hafnium dioxide, migration of the Al$_{\mathrm{Hf}}$–V$_{\mathrm{Hf}}$ pair, polar orthorhombic, q = -5
functional: DFT-r2SCAN
remark: The guest and the vacancy have formal charges of one sign, so they may repel, and be kept together only by the definition; this method missed its lab check
E$_{mig}$ for diffusion along [0 0 1]: 2.27 eV

monoclinic TiP$_{4}$O$_{12}$ (space group No. 15)
functional: DFT-r2SCAN
electron effective mass: 5.40 m₀

CrTiS4 (space group P2/m)
functional: r2SCAN+rVV10
saturation magnetic polarisation J$_{s}$: 0.23 T
spin polarisation P(E$_{F}$): 65 %

tetragonal AgMnSeF$_{2}$ (space group No. 123)
functional: DFT-r2SCAN
average volume per atom: 16.4 A^3/atom

orthorhombic BaLa$_{2}$S$_{4}$ (space group No. 62)
functional: r2SCAN+rVV10
c$_{V}$(298 K): 0.303 J/(g K)

CoTaTe2 (space group P3m1), holes
functional: HSE06+SOC
highest power factor normalised by the relaxation time at 300 K: 9.0 ×10¹⁰ W/(m K² s)
highest power factor normalised by the relaxation time at 600 K: 22 ×10¹⁰ W/(m K² s)
highest power factor normalised by the relaxation time at 900 K: 33 ×10¹⁰ W/(m K² s)

trigonal CaCd$_{2}$P$_{2}$ (space group No. 164), conduction electrons
functional: r2SCAN+SOC
S at carrier concentration 1e+18 cm⁻³ and T = 900 K: -622 μV K⁻¹
S at carrier concentration 1e+19 cm⁻³ and T = 900 K: -428 μV K⁻¹
S at carrier concentration 1e+20 cm⁻³ and T = 900 K: -257 μV K⁻¹
S at carrier concentration 1e+21 cm⁻³ and T = 900 K: -122 μV K⁻¹

rhombohedral Ba$_{3}$SiSe$_{4}$O (space group No. 160)
functional: DFT-PBEsol
electron effective mass: 0.67 m₀

monoclinic Ba$_{8}$Ni$_{6}$N$_{7}$ (space group No. 15)
functional: r2SCAN shifted to the HSE06 gap
refractive index extrapolated to infinite wavelength: 4.44
high-frequency dielectric constant: 19.7
optical birefringence (λ → ∞): 2.866
birefringence Δn at 589 nm: 1.557
photon energy at which the direct absorption coefficient reaches 1 μm⁻¹: 0.79 eV

Zr3Pd2Zn (space group P4mm)
functional: r2SCAN+D3(BJ)
average DOS within approximately ±0.2 eV of the Fermi level: 0.766 states/eV per atom

Ca2ScAlSe5 (space group Cmc21)
functional: DFT-r2SCAN
heat of formation: -1.83 eV atom⁻¹

amorphous Si22Ge19Se45S14
functional: DFT-r2SCAN
remark: a learned potential made the glass
ε$_{s}$: 9.637

monoclinic ordered Ta$_{1.5}$Nb$_{1.5}$Pd (space group No. 12)
functional: DFT-r2SCAN
plasma frequency ω$_{p}$: 4.24 eV
Fermi-surface rms average of v$_{F}$: 3.68 ×10⁵ m/s
product of resistivity and mean free path: 11.4 ×10⁻¹⁶ Ω m²
lowest Drude plasma frequency: 3.96 eV
maximum plasma energy ħω_p: 4.46 eV
best-axis ρλ: 10.2 ×10⁻¹⁶ Ω m²

Zr2TiRh3 (space group Immm)
functional: DFT-r2SCAN
ρ: 8.79 g/cm³
formation energy ΔE$_{cp}$ relative to the most competing phases: -5 meV/atom
crystal binding energy relative to isolated atoms: 6.28 eV atom⁻¹
D(E$_{F}$): 0.39 per eV per atom

MnAuTe2 (space group R-3m)
functional: r2SCAN+SOC
MAE density: 4.41 MJ/m³
anisotropy energy E$_{ani}$: 3.1 meV per magnetic atom

ScFe4Al8 (space group I4/mmm)
functional: DFT-r2SCAN
root-mean-square displacement of Sc along one axis at 0 K: 0.047 Å
root-mean-square displacement of Fe along one axis at 0 K: 0.039 Å
root-mean-square displacement of Al along one axis at 0 K: 0.050 Å

GeSiS3 (space group P21/c), interstitial Si
functional: r2SCAN+rVV10 with HSE06 band edges
photoluminescence linewidth at 300 K for recombination of a conduction-band electron with the defect in charge state +2: 0.46 eV

monoclinic TlSrMnI$_{5}$ (space group No. 15)
functional: r2SCAN+U+rVV10
energy above the convex hull: 77 meV/atom
ρ: 4.60 g/cm³
formation energy per atom including spin-orbit coupling: -1.123 eV atom⁻¹

Sn$_{x}$Hf$_{1-x}$Se$_{2}$ (x = 0.481) (space group No. 164), chemically disordered alloy
functional: r2SCAN+rVV10
average Sn–Se nearest-neighbor distance: 2.71 Å
average Hf–Se nearest-neighbor distance: 2.68 Å

Cs2TbYS4 (space group P-3m1)
functional: r2SCAN+rVV10
heat of formation: -2.18 eV atom⁻¹

2L-CdBr$_{2}$
functional: r2SCAN+rVV10
remark: this method failed a lab check: normal stiffness
interfacial normal stiffness: 38.2 GPa/nm

orthorhombic sodium hydrogen selenide (space group No. 38)
functional: rev-vdW-DF2
average volume per atom: 20.8 A^3/atom

MnF2 (space group Pbcn)
functional: r2SCAN+U
net spin moment: 0.00 Bohr magnetons per atom

hexagonal nickel nitride (space group No. 182), 2p core orbital of nickel, reference: NiAl, in space group 221
functional: DFT-r2SCAN
core-level binding energy referenced to the Fermi level: 852.44 eV
core-level shift: -0.36 eV
ΔBE (initial-state contribution): -0.09 eV
screening contribution to ΔE$_{B}$: -0.28 eV

Rb2SiBr6 (space group Fm-3m)
functional: r2SCAN+rVV10
n-type DOS effective mass: 0.40 m₀
300 K effective density of conduction-band states N$_{C}$: 6.4e+18 per cm³
energy difference between the first and second conduction bands: 3.59 eV
effective hole mass: 1.5 m₀
hole density-of-states effective mass: 5.6 m₀
valence band effective density of states N$_{v}$ at 300 K: 3.4e+20 per cm³

B3 beryllium sulphide, -1.5% equibiaxial strain in (001)
functional: PET-OMat-S (machine-learned potential)
remark: without LO-TO splitting
highest phonon wavenumber at q = 0 (without LO–TO splitting): 571 cm^-1

tetragonal La$_{2}$CuSb$_{4}$ (space group No. 115)
functional: PBEsol+SOC
resistivity temperature coefficient α at 300 K: 0.35 % per K
volume resistivity at 77 K: 5.0 μΩ·cm
ρ$_{wire}$ (8 nm, 300 K, best of three axes): 35 μΩ·cm
electronic mean free path λ at T = 300 K weighted by contribution to the current: 8.2 nm
Drude relaxation time at 300 K: 11 fs
κ$_{el}$ at 300 K from the Wiedemann–Franz relation: 29 W/m·K

hexagonal TmNiAl (space group No. 189)
functional: DFT-r2SCAN
interband ε$_{2}$ at 3 eV: 14
interband ε$_{2}$ at 5 eV: 6.7

trigonal BaLaPt$_{2}$As$_{2}$ (space group No. 164)
functional: DFT-r2SCAN
d$_{NN}$(Pt–As): 2.51 Å
d$_{NN}$(La–Pt): 3.23 Å
d$_{NN}$(Ba–As): 3.46 Å

Cu2FeSnS4 (space group P-42m), at 300 K
functional: DFT-r2SCAN
third-order anharmonic force in classically sampled thermal configurations as a percent of the harmonic force: 22
four-phonon percentage of the total scattering rate of heat-carrying phonons: 17
coherences' conductivity κ$_{C}$ as a percentage of total lattice thermal conductivity: 1

monoclinic Bi$_{2}$CuMnO$_{6}$ (space group No. 5)
functional: DFT-HSE06
computed band gap: 2.08 eV

cubic Ba$_{2}$CrUO$_{6}$ (space group No. 225)
functional: r2SCAN+U shifted to the HSE06 gap
photon energy at which the direct absorption coefficient reaches 10 μm⁻¹: 4.75 eV
direct-transition absorption coefficient α(589 nm): 0.00 per μm
ideal solar cell efficiency η (thickness L = 0.5 μm, direct absorption): 0.0 %